Formula & Symmetry & Functional & Result & measured \\
\hline
MnGa2WO8 & Cmmm & r2SCAN+U & shear modulus μ 109 GPa; tensile modulus 277 GPa; Poisson's ratio ν 0.28; crystallographic density Dx 6.87 g/cc; bulk modulus B 194 GPa; universal anisotropy factor AU 2.0 & - \\
Mg₅Si₃ & #140 & DFT (r2SCAN) & shear modulus μ 24.0 GPa; tensile modulus 63.2 GPa; Poisson's ratio ν 0.32; crystallographic density Dx 2.21 g/cc; bulk modulus B 55.5 GPa; universal anisotropy factor AU 1.3 & - \\
Ga₄HgAs₄S & #160 & r2SCAN+rVV10 & shear modulus μ 40 GPa; tensile modulus 101 GPa & - \\
CoZnBi₂O₆ & #146 & r2SCAN+U & shear modulus μ 52.1 GPa; tensile modulus 137 GPa; Poisson's ratio ν 0.31; crystallographic density Dx 8.92 g/cc; bulk modulus B 115 GPa; universal anisotropy factor AU 0.50 & - \\
Hg3UO6 & R-3 & DFT (r2SCAN) & shear modulus μ 17 GPa; tensile modulus 45 GPa & - \\
GdK₃I₃Br₃ & #146 & r2SCAN+rVV10 & shear modulus μ 4 GPa; tensile modulus 11 GPa & - \\
Bi₂Pd₃Sb & #63 & DFT (r2SCAN) & shear modulus μ 26.4 GPa; tensile modulus 73.0 GPa; Poisson's ratio ν 0.38; crystallographic density Dx 10.8 g/cc; bulk modulus B 105 GPa; universal anisotropy factor AU 1.1 & - \\
Ca2Co4Ge3P & P4mm & DFT (r2SCAN) & shear modulus μ 70.7 GPa; tensile modulus 172 GPa; Poisson's ratio ν 0.22; crystallographic density Dx 6.05 g/cc; bulk modulus B 100 GPa; universal anisotropy factor AU 0.24 & - \\
Sn₄Ti₆Gd & #166 & DFT (r2SCAN) & shear modulus μ 55.9 GPa; tensile modulus 142 GPa; Poisson's ratio ν 0.27; crystallographic density Dx 6.82 g/cc; bulk modulus B 100 GPa; universal anisotropy factor AU 0.73 & - \\
AuNiMn₄N₂ & #187 & DFT (r2SCAN) & shear modulus μ 73.6 GPa; tensile modulus 188 GPa; Poisson's ratio ν 0.28; crystallographic density Dx 8.81 g/cc; bulk modulus B 143 GPa; universal anisotropy factor AU 0.01 & - \\
Zn₂Ge₃O₈ & #12 & DFT (r2SCAN) & shear modulus μ 47.5 GPa; tensile modulus 130 GPa; Poisson's ratio ν 0.37; crystallographic density Dx 5.88 g/cc; bulk modulus B 168 GPa; universal anisotropy factor AU 16 & Zn2Ge3O8 (ordered spinel, P4332): density = 5.72 g/cm³ (X-ray density) \\
CaIr2Be3 & P6/mmm & DFT-PBEsol & shear modulus μ 58 GPa; tensile modulus 154 GPa & - \\
Co₂VTa & #123 & DFT (r2SCAN) & shear modulus μ 94.9 GPa; tensile modulus 247 GPa; Poisson's ratio ν 0.30; crystallographic density Dx 10.9 g/cc; bulk modulus B 208 GPa; universal anisotropy factor AU 0.13 & - \\
ZrSrTe₂ & #194 & r2SCAN+rVV10 & shear modulus μ 37 GPa; tensile modulus 92 GPa & - \\
BeMgTe₂ & #122 & r2SCAN+rVV10 & shear modulus μ 22.8 GPa; tensile modulus 59.2 GPa; Poisson's ratio ν 0.30; crystallographic density Dx 4.37 g/cc; bulk modulus B 48.2 GPa; universal anisotropy factor AU 0.66 & - \\
MnBa₂O₃ & #15 & DFT (r2SCAN) & shear modulus μ 40 GPa; tensile modulus 103 GPa & - \\